Simulation summary

At the r2SCAN meta-GGA level, La2Ni5Si4 (lanthanum nickel silicide) (No. 69) shows a dNN(Ni–Si) of 2.26 Å and a dNN(La–Ni) of 3.16 Å.